Computed values

## BaCaAl$_4$O$_8$ (P$\bar{3}$1m, No. 162)
r²SCAN results
unsigned quadrupole coupling constant (QCC) of Ca: 1.56 MHz
highest ν$_{NQR}$(Ca): 0.335 MHz
EFG tensor eigenvalue V$_{zz}$ for Al: 0.50 ×10²¹ V/m²
asymmetry parameter η of the Al EFG tensor: 0.00
unsigned quadrupole coupling constant (QCC) of Al: 1.79 MHz
highest ν$_{NQR}$(Al): 0.537 MHz

## K$_2$NaAsI$_6$ (R3, No. 146)
r²SCAN+rVV10 results
unsigned quadrupole coupling constant (QCC) of As: 2.42 MHz
highest ν$_{NQR}$(As): 1.21 MHz

## Pd$_8$Zn$_2$In (Immm, No. 71)
r²SCAN results
unsigned quadrupole coupling constant (QCC) of In: 40.8 MHz
highest ν$_{NQR}$(In): 6.70 MHz

## SrVO$_3$ (Cmcm, No. 63)
r²SCAN+U results
unsigned quadrupole coupling constant (QCC) of V: 11.1 MHz
highest ν$_{NQR}$(V): 2.37 MHz

## SrCuBi$_2$ (I4/mmm, No. 139)
r²SCAN+rVV10 results
unsigned quadrupole coupling constant (QCC) of Cu: 0.372 MHz
highest ν$_{NQR}$(Cu): 0.186 MHz

## Zr$_2$Pd$_9$Cu (P4/mmm, No. 123)
r²SCAN results
unsigned quadrupole coupling constant (QCC) of Cu: 2.25 MHz
highest ν$_{NQR}$(Cu): 1.12 MHz

## LaYPdZn (Amm2)
r²SCAN results
unsigned quadrupole coupling constant (QCC) of Zn: 10.6 MHz
highest ν$_{NQR}$(Zn): 3.16 MHz

## Y2NS (R3m)
r²SCAN results
unsigned quadrupole coupling constant (QCC) of S: 3.38 MHz
highest ν$_{NQR}$(S): 1.69 MHz